DFT results

In3Al5P4As2Sb2 in No. 8 by PBEsol => unit-cell volume 797.2 Å³, number of formula units Z 2
Ga4As3P in No. 215 by LDA => unit-cell volume 173.9 Å³, number of formula units Z 1, volume per atom 21.74 Å³